Simulation summary

formula & symmetry & method & result \\
\hline
beta-TeO2 & Pbca & MACE-MPA-0+D3(BJ) (machine-learned potential) & unit cell volume 376.9 Å³; number of atoms in the cell 24 \\
AlCo4Fe4MnTi3Si3 & R3m & DFT (r2SCAN) & conventional cell volume (hexagonal axes, 48 atoms) 546.7 Å³ \\